{"formula": "Cs2NaMnF6 (cesium sodium manganese fluoride)", "sg": "I4/mmm", "xc": "r2SCAN+U", "distance to the next valence band of its spin [eV]": 1.42, "distance to the valence top of the other spin [eV]": 1.74}
{"formula": "intermetallic Sc4RhCu2Zn", "sg": "R-3m", "xc": "r2SCAN", "states at the Fermi level per eV per atom of its element (Sc 3d)": 0.73, "states at the Fermi level per eV per atom of its element (Rh 4d)": 0.22, "states at the Fermi level per eV per atom of its element (Cu 3d)": 0.13, "states at the Fermi level per eV per atom of its element (Zn 3d)": 0.015}
{"formula": "intermetallic YRh2Sn", "sg": "I4/mmm", "xc": "HISS", "volume [Å³/atom]": 17.7}
{"formula": "In2AsP", "sg": "I-42d", "case": "vacant arsenic site (VAs), at the defect's most favorable μ limit", "xc": "r2SCAN+rVV10 with HSE06 band edges", "remark": "further charges may be stable", "formation energy with Fermi level at valence band top (charge +3) [eV]": 1.49, "formation energy with Fermi level at valence band top (charge +2) [eV]": 1.64, "formation energy with Fermi level at valence band top (charge +1) [eV]": 1.43, "formation energy with Fermi level at valence band top (charge 0) [eV]": 2.26, "formation energy with Fermi level at valence band top (charge -1) [eV]": 2.94, "formation energy with Fermi level at valence band top (charge -2) [eV]": 4.42}
{"formula": "RbHgI (rubidium mercury iodide)", "sg": "P4/nmm", "xc": "r2SCAN+rVV10 shifted to the HSE06 gap", "refractive index at 589 nm (across c)": 2.38, "refractive index at 589 nm (along c)": 2.25}
{"formula": "Lu3Ga5O12 (lutetium gallium oxide)", "sg": "Ia-3d", "case": "manganese dopant on a gallium site (MnGa), on the 24d position, fractional coordinates 0.38, 0, 0.25", "xc": "r2SCAN with HSE06 band edges", "transition level above valence band (0/-1) [eV]": 3.34, "transition level below conduction band (0/-1) [eV]": 1.87}
{"formula": "SrAg2O2 (strontium silver oxide)", "sg": "I41/amd", "xc": "r2SCANh", "volume [Å³/atom]": 16.6}
{"formula": "BaLu6Ge7O24", "sg": "P21/m", "xc": "r2SCAN", "static permittivity": 10.3}
{"formula": "Zr10WSb5 (zirconium tungsten antimonide)", "sg": "I422", "xc": "r2SCAN", "volume [Å³/atom]": 22.1}
{"formula": "BiAmV2O8 (bismuth americium vanadium oxide)", "sg": "I-4m2", "xc": "HSE06", "calculated band gap [eV]": 3.25}
{"formula": "Y2Ga2Se (yttrium gallium selenide)", "sg": "R-3m", "xc": "HSE06", "density of states within about 0.2 eV of the Fermi level [states/eV per atom]": 0.186}
{"formula": "Pd2CrSe6 (palladium chromium selenide)", "sg": "C2/m", "xc": "r2SCAN+rVV10", "remark": "elastically unstable", "elastic constant (C46) [GPa]": 2.1}
{"formula": "intermetallic V4IrNi3", "sg": "R-3m", "xc": "r2SCAN", "remark": "doubtful", "density [g/cm³]": 9.443, "mean distance to the nearest neighbour [Å]": 2.413, "lattice constant a [Å]": 4.157, "lattice constant c [Å]": 20.16, "mean distance from the V site to its first shell of neighbours [Å]": 2.631}
{"formula": "In6ReO12 (indium rhenium oxide)", "sg": "R-3", "xc": "r2SCAN", "volume [Å³/atom]": 12.3}
{"formula": "AgGaSi2P4", "sg": "I-4", "case": "(110)-oriented surface", "xc": "r2SCAN+rVV10", "remark": "may be polar", "surface energy [J/m2]": 1.03}
{"formula": "HfZrO4", "sg": "Pc", "case": "Al on Hf's site next to Al on Zr's site, an ordered alloy", "xc": "r2SCAN", "remark": "the host may rearrange around Al_Hf–Al_Zr(0)", "transition level above valence band (0/-2) [eV]": 0.67}
{"formula": "Sc2MgAg", "sg": "Fm-3m", "xc": "r2SCAN", "volume [Å³/atom]": 21.3}
{"formula": "KZnBr3·2H2O", "sg": "P21/c", "xc": "r2SCAN", "electrons per atom (filled shells, H 1s)": 0.4, "band centre from the valence band top (filled shells, H 1s) [eV]": -7.46, "electrons per atom (filled shells, Br 4p)": 5.7, "band centre from the valence band top (filled shells, Br 4p) [eV]": -0.86}
{"formula": "intermetallic Mg2AgZn3", "sg": "R-3m", "xc": "r2SCAN", "calculated band gap [eV]": 0.00}
{"formula": "intermetallic ZrVIr", "sg": "Amm2", "xc": "r2SCAN", "shear modulus [GPa]": 89, "Young's modulus [GPa]": 235}
{"formula": "Ag5Cu4", "sg": "I4/mmm", "xc": "PBEsol", "remark": "without LO-TO splitting", "top optical phonon [cm-1]": 234}
{"formula": "SnBSe3", "sg": "P1", "case": "at 300 K", "xc": "r2SCAN+rVV10", "frequency below which heat is carried (50%) [cm-1]": 23, "frequency below which heat is carried (90%) [cm-1]": 82}
{"formula": "KLiBeF4", "sg": "P63", "case": "electrons", "xc": "r2SCAN + SOC", "Seebeck coefficient at 300 K (doping 1e+18 per cm³) [μV/K]": -440, "Seebeck coefficient at 300 K (doping 1e+19 per cm³) [μV/K]": -246, "Seebeck coefficient at 300 K (doping 1e+20 per cm³) [μV/K]": -88}
{"formula": "Al7BN8", "sg": "Cm", "case": "conduction-band electrons", "xc": "PBEsol on HSE06 bands", "density of states mass of all valleys at 300 K [m_e]": 0.48, "effective density of states at 300 K [×10¹⁹ per cm³]": 0.84, "modelled Seebeck coefficient at 1e18 per cm3 at 300 K [μV/K]": -350, "modelled highest power factor at 300 K [μW/(cm K²)]": 10, "electronic permittivity": 4.20, "static permittivity": 8.9}